First-principles data

At the DFT (r2SCAN) level, monoclinic IrSeSi (space group P2₁/c) (evaluated at temperature T = 300 K) shows an a-axis lattice thermal conductivity of 21 W/(m·K), a κL along b of 27 W/(m·K) and a c-axis phonon thermal conductivity kph of 26 W/(m·K).

At the r²SCAN+U level, monoclinic B₂Ba₂CoO₆ (space group C2/m) (evaluated at temperature T = 600 K) shows a lattice heat conductivity of 1.4 W/(m·K), an isotope-pure lattice thermal conductivity (LTC) of 1.4 W/(m·K), a lattice thermal conductivity at a crystallite size of 100 nm of 1.3 W/(m·K), a lattice heat diffusivity of 0.47 mm²/s, a heat capacity at constant volume (Cv) of 2.89 MJ/(m³ K) and a heat-capacity-weighted anharmonic linewidth (% of frequency) of 7.1.

At the DFT (r2SCAN) level, tetragonal Gd₂O₅Pd₂ (space group P4₂/m) (evaluated at temperature T = 300 K) shows a lattice heat conductivity of 6.6 W/(m·K), an isotope-pure lattice thermal conductivity (LTC) of 6.7 W/(m·K), a lattice thermal conductivity at a crystallite size of 100 nm of 4.0 W/(m·K), a lattice heat diffusivity of 2.5 mm²/s, a heat capacity at constant volume (Cv) of 2.60 MJ/(m³ K) and a heat-capacity-weighted anharmonic linewidth (% of frequency) of 1.4.

According to DFT (r2SCAN), orthorhombic B₂BeC₂ (space group Pmmn) (evaluated at temperature T = 600 K) has an a-axis lattice thermal conductivity of 68 W/(m·K), a κL along b of 15 W/(m·K) and a c-axis phonon thermal conductivity kph of 66 W/(m·K).

According to DFT (r2SCAN), carlfriesite (CaO₈Te₃) (evaluated at temperature T = 300 K) has an a-axis lattice thermal conductivity of 3.8 W/(m·K), a κL along b of 2.7 W/(m·K) and a c-axis phonon thermal conductivity kph of 5.4 W/(m·K).

According to r²SCAN+rVV10, tetragonal ordered Cd₀.₂₅Zn₀.₇₅Se (space group P-4m2) (evaluated at temperature T = 300 K) has a lattice heat conductivity of 7.3 W/(m·K), an isotope-pure lattice thermal conductivity (LTC) of 7.5 W/(m·K), a lattice thermal conductivity at a crystallite size of 100 nm of 3.8 W/(m·K), a lattice heat diffusivity of 4.4 mm²/s, a heat capacity at constant volume (Cv) of 1.66 MJ/(m³ K) and a heat-capacity-weighted anharmonic linewidth (% of frequency) of 1.5.

According to r²SCAN+rVV10, triclinic AlGaMgSe₂Te₂ (space group P1) (evaluated at temperature T = 300 K) has an a-axis lattice thermal conductivity of 5.1 W/(m·K), a κL along b of 5.3 W/(m·K) and a c-axis phonon thermal conductivity kph of 7.0 W/(m·K).

At the DFT (r2SCAN) level, tetragonal B₄Li₂O₇ (space group I4₁cd) (evaluated at temperature T = 300 K) shows a lattice heat conductivity of 2.9 W/(m·K), an isotope-pure lattice thermal conductivity (LTC) of 2.9 W/(m·K), a lattice thermal conductivity at a crystallite size of 100 nm of 2.3 W/(m·K), a lattice heat diffusivity of 1.2 mm²/s, a heat capacity at constant volume (Cv) of 2.45 MJ/(m³ K) and a heat-capacity-weighted anharmonic linewidth (% of frequency) of 3.8.

At the DFT (r2SCAN) level, monoclinic Er₃PrS₆ (space group P2₁/m) (evaluated at temperature T = 300 K) shows an a-axis lattice thermal conductivity of 2.6 W/(m·K), a κL along b of 4.5 W/(m·K) and a c-axis phonon thermal conductivity kph of 3.5 W/(m·K).

At the r²SCAN+U level, triclinic FeMg₂O₆Te (space group P1) (evaluated at temperature T = 600 K) shows a lattice heat conductivity of 3.8 W/(m·K), an isotope-pure lattice thermal conductivity (LTC) of 3.8 W/(m·K), a lattice thermal conductivity at a crystallite size of 100 nm of 3.1 W/(m·K), a lattice heat diffusivity of 1.1 mm²/s, a heat capacity at constant volume (Cv) of 3.52 MJ/(m³ K) and a heat-capacity-weighted anharmonic linewidth (% of frequency) of 3.3.

According to DFT (r2SCAN), hexagonal CN₂Ni (space group P6₃/mmc) (evaluated at temperature T = 600 K) has a lattice heat conductivity of 7.7 W/(m·K), an isotope-pure lattice thermal conductivity (LTC) of 7.8 W/(m·K), a lattice thermal conductivity at a crystallite size of 100 nm of 6.2 W/(m·K), a lattice heat diffusivity of 2.2 mm²/s, a heat capacity at constant volume (Cv) of 3.52 MJ/(m³ K) and a heat-capacity-weighted anharmonic linewidth (% of frequency) of 5.7.

At the r²SCAN+rVV10 level, orthorhombic CsEuS₄Si (space group P2₁2₁2₁) (evaluated at temperature T = 300 K) shows an a-axis lattice thermal conductivity of 0.89 W/(m·K), a κL along b of 1.3 W/(m·K) and a c-axis phonon thermal conductivity kph of 0.54 W/(m·K).

According to DFT (r2SCAN), monoclinic KNbNd₂O₆ (space group C2/m) (evaluated at temperature T = 300 K) has a lattice heat conductivity of 4.2 W/(m·K), an isotope-pure lattice thermal conductivity (LTC) of 4.2 W/(m·K), a lattice thermal conductivity at a crystallite size of 100 nm of 2.9 W/(m·K), a lattice heat diffusivity of 1.9 mm²/s, a heat capacity at constant volume (Cv) of 2.20 MJ/(m³ K) and a heat-capacity-weighted anharmonic linewidth (% of frequency) of 2.5.

According to DFT (r2SCAN), scheelite-type O₄ScV (evaluated at temperature T = 600 K) has an a-axis lattice thermal conductivity of 3.6 W/(m·K), a κL along b of 3.6 W/(m·K) and a c-axis phonon thermal conductivity kph of 2.7 W/(m·K).

At the DFT (r2SCAN) level, infinite-layer SrCuO2 (space group P4/mmm) (at 600 K) shows an a-axis lattice thermal conductivity of 5.5 W/(m·K), a κL along b of 5.5 W/(m·K) and a c-axis phonon thermal conductivity kph of 2.9 W/(m·K).

According to r²SCAN+U, orthorhombic FeMnO₈P₂ (space group Pmn2₁) (evaluated at temperature T = 300 K) has an a-axis lattice thermal conductivity of 5.0 W/(m·K), a κL along b of 3.9 W/(m·K) and a c-axis phonon thermal conductivity kph of 4.5 W/(m·K).

At the DFT (r2SCAN) level, orthorhombic GeMg₂N₄Sn (space group Pmn2₁) (evaluated at temperature T = 600 K) shows an a-axis lattice thermal conductivity of 26 W/(m·K), a κL along b of 18 W/(m·K) and a c-axis phonon thermal conductivity kph of 24 W/(m·K).

At the r²SCAN+rVV10 level, monoclinic GePdS₃ (space group C2/m) (evaluated at temperature T = 300 K) shows a lattice heat conductivity of 16 W/(m·K), an isotope-pure lattice thermal conductivity (LTC) of 18 W/(m·K), a lattice thermal conductivity at a crystallite size of 100 nm of 9.4 W/(m·K), a lattice heat diffusivity of 9.6 mm²/s, a heat capacity at constant volume (Cv) of 1.71 MJ/(m³ K) and a heat-capacity-weighted anharmonic linewidth (% of frequency) of 0.60.

At the r²SCAN+U level, tetragonal CoF₄Mg (space group I4₁md) (evaluated at temperature T = 600 K) shows a lattice heat conductivity of 4.9 W/(m·K), an isotope-pure lattice thermal conductivity (LTC) of 4.9 W/(m·K), a lattice thermal conductivity at a crystallite size of 100 nm of 4.3 W/(m·K), a lattice heat diffusivity of 1.4 mm²/s, a heat capacity at constant volume (Cv) of 3.49 MJ/(m³ K) and a heat-capacity-weighted anharmonic linewidth (% of frequency) of 4.2.

At the r²SCAN+rVV10 level, orthorhombic AuBa₂Se (space group Pmmn) (evaluated at temperature T = 300 K) (remark: metallic, and in good metals electrons carry most of the heat; the lattice part leaves out scattering by electrons, so may be too high) shows a lattice heat conductivity of 2.5 W/(m·K), an isotope-pure lattice thermal conductivity (LTC) of 2.5 W/(m·K), a lattice thermal conductivity at a crystallite size of 100 nm of 2.0 W/(m·K), a lattice heat diffusivity of 2.2 mm²/s, a heat capacity at constant volume (Cv) of 1.13 MJ/(m³ K) and a heat-capacity-weighted anharmonic linewidth (% of frequency) of 1.6.

At the r²SCAN+rVV10 level, rhombohedral MgTe (space group R-3m) (evaluated at temperature T = 300 K) shows a lattice heat conductivity of 6.6 W/(m·K), an isotope-pure lattice thermal conductivity (LTC) of 6.7 W/(m·K), a lattice thermal conductivity at a crystallite size of 100 nm of 3.6 W/(m·K), a lattice heat diffusivity of 5.6 mm²/s, a heat capacity at constant volume (Cv) of 1.18 MJ/(m³ K) and a heat-capacity-weighted anharmonic linewidth (% of frequency) of 1.5.

At the DFT (r2SCAN) level, Pr4O4Se3 (space group Amm2) (at 300 K) shows a lattice heat conductivity of 5.0 W/(m·K), an isotope-pure lattice thermal conductivity (LTC) of 5.1 W/(m·K), a lattice thermal conductivity at a crystallite size of 100 nm of 3.6 W/(m·K), a lattice heat diffusivity of 2.8 mm²/s, a heat capacity at constant volume (Cv) of 1.77 MJ/(m³ K) and a heat-capacity-weighted anharmonic linewidth (% of frequency) of 1.4.

According to DFT (r2SCAN), cubic Cr₄InMgSe₈ (space group F-43m) (evaluated at temperature T = 600 K) (remark: metallic, and in good metals electrons carry most of the heat; the lattice part leaves out scattering by electrons, so may be too high) has a lattice heat conductivity of 3.0 W/(m·K), an isotope-pure lattice thermal conductivity (LTC) of 3.1 W/(m·K), a lattice thermal conductivity at a crystallite size of 100 nm of 2.0 W/(m·K), a lattice heat diffusivity of 1.7 mm²/s, a heat capacity at constant volume (Cv) of 1.80 MJ/(m³ K) and a heat-capacity-weighted anharmonic linewidth (% of frequency) of 2.6.

According to DFT (r2SCAN), tetragonal CoTa₂ (space group I4/mcm) (evaluated at temperature T = 600 K) (remark: metallic, and in good metals electrons carry most of the heat; by r2SCAN, their part is 15 W/(m K) at 300 K; the lattice part leaves out scattering by electrons, so may be too high) has a lattice heat conductivity of 9.1 W/(m·K), an isotope-pure lattice thermal conductivity (LTC) of 9.1 W/(m·K), a lattice thermal conductivity at a crystallite size of 100 nm of 6.3 W/(m·K), a lattice heat diffusivity of 3.4 mm²/s, a heat capacity at constant volume (Cv) of 2.67 MJ/(m³ K) and a heat-capacity-weighted anharmonic linewidth (% of frequency) of 1.2.